Simulation summary

DFT (r2SCAN) run on Hf1 N4 Ta1 Ti2 (P4/mmm) finished: unit cell volume = 82.96 Å³, number of formula units Z = 1, volume per atom = 10.37 Å³